{"formula": "Sc3Ir2In3", "sg": "P-62m", "xc": "r2SCAN", "ω_p [eV]": 4.69, "root-mean-square Fermi velocity [×10⁵ m/s]": 5.32, "ρλ [×10⁻¹⁶ Ω m²]": 12.6, "min. plasma freq. [eV]": 4.09, "maximum plasma frequency [eV]": 5.70, "product of resistivity and electron mean free path along the most favourable axis [×10⁻¹⁶ Ω m²]": 9.36}
{"formula": "MnFe2Ni", "sg": "I4/mmm", "xc": "r2SCAN", "net magnetization [μ_B/atom]": 0.52}
{"formula": "BiMnInO6", "sg": "P-31c", "xc": "r2SCAN+U", "Curie–Weiss temperature [K]": -47}
{"formula": "LaNiIn2", "sg": "Cmcm", "xc": "r2SCAN", "L* value": 78, "redness (a*)": -1, "CIELAB b*": 2, "CIELAB chroma": 2}